First-principles data

orthorhombic AuNiSr4 [Pmc21] by r2SCAN meta-GGA → minimum plasma energy over polarizations 2.47 eV, α_sol (flat surface) 38 %, −Re(ε)/Im(ε) at a wavelength of 633 nm 0.81, spectral reflectance at 633 nm 61 %, visible light transmission (VLT) at 10 nm film thickness 49 %, ΔR between polarizations at 633 nm 6 points
hexagonal F6Pb2Yb [P-62m] by r2SCAN meta-GGA → ΔH_f -3.09 eV atom⁻¹
tetragonal CdSe3Zn2 [I-4m2] by DFT-LDA → V/N 23.2 Å^3/atom
hexagonal LiMgSb [P63mc] by r²SCAN+rVV10 → calculated density 3.52 g/cm3, energy above the lowest-energy combination of other phases 76 meV per atom, E_coh 2.69 eV atom⁻¹
2H-tantalum(IV) sulfide, 2D sheet, 4 layers by vdW-DF-C09 → cleavage energy 0.54 J m-2
rhombohedral GdLiO2 [R-3m] by DFT (PBE) → ΔH_f -2.74 eV atom⁻¹
trigonal caesium antimony chloride [P-3m1] by r2SCAN meta-GGA → calculated density 3.37 g/cm3, E_coh 2.99 eV atom⁻¹
tetragonal lead sulphide [I41/amd] by r²SCAN+rVV10 → ΔH_f -0.65 eV atom⁻¹ [lab value: PbS (galena, Fm-3m): formation enthalpy = -98.3 kJ/mol (298.15 K)]
tetragonal Li13Pd3 [P4/mmm] by r2SCAN meta-GGA → calculated density 2.66 g/cm3, energy above the lowest-energy combination of other phases 11 meV per atom, E_coh 2.25 eV atom⁻¹, DOS(E_F) 0.28 per eV per atom
(0 0 1)-oriented tetragonal BaRh2Si2 surface [I4/mmm], another cut by r2SCAN meta-GGA → surface energy γ 1.01 J m-2
tetragonal B2GeMo4V [I4/mcm], no spin by r2SCAN meta-GGA → V/N 12.5 Å^3/atom
Sb2TeSe2 [R3m] by HSE06 hybrid DFT → calculated direct band gap 0.64 eV